Calculated properties

r2SCAN+D3(BJ)-ATM run on S₈Ta₂TiV (space group #10) finished: volume of the unit cell (12 atoms) = 231.5 Å³
HSE06 run on GeLi₂O₆Te (space group #146) finished: volume of the unit cell (hexagonal axes) = 279.3 Å³, number of atoms in the cell = 30
PET-OMAD-S (machine-learned potential) run on CaS₂Y (space group #194) finished: volume of the unit cell = 169.4 Å³, number of atoms in the cell = 8
OFR2 run on Sr2Ag6In (space group P-3m1) finished: volume of the unit cell (Z = 1) = 202.7 Å³
PBE run on Li₂P₂Zr (space group #164) finished: volume of the unit cell = 85.10 Å³, number of atoms in the cell = 5, volume per atom = 17.02 Å³
r²SCAN run on NbO₈TiV₂ (space group #10) finished: volume of the unit cell = 127.2 Å³, number of atoms in the cell = 12
r²SCAN run on CePd2Ga2 (space group P4/nmm) finished: volume of the unit cell = 189.2 Å³, number of atoms in the cell = 10
r2SCAN+U run on Cs₃O₆Sr₂U (space group #12) finished: volume of the unit cell = 486.0 Å³, number of atoms in the cell = 24, volume per atom = 20.25 Å³
MACE-MPA-0 (machine-learned potential) run on I₄InNa₂Tl (space group #10) finished: volume of the unit cell = 317.8 Å³, number of formula units Z = 1, volume per atom = 39.72 Å³
PBEsol run on AlLa₂NiO₆ (space group #12) finished: volume of the unit cell (Z = 2) = 220.0 Å³
HSE06 run on olivine-type Mg₂S₄Sn finished: volume of the unit cell = 611.5 Å³, number of atoms in the cell = 28
r2SCAN+rVV10 run on CsCaCuCl4 (space group P21/m) finished: volume of the unit cell (Z = 2) = 372.7 Å³, volume per atom = 26.62 Å³